Calculated properties

tetragonal Ga₂SbP (I4̄2d) by DFT-r2SCAN → elastic constant C11 112 GPa, elastic constant C12 46.2 GPa, elastic constant C13 47.5 GPa, elastic constant C33 109 GPa, elastic constant C44 57.1 GPa, elastic constant C66 55.6 GPa